Calculated properties

1. NiAs-type manganese monoselenide: r²SCAN+rVV10 electron effective mass 0.84 electron masses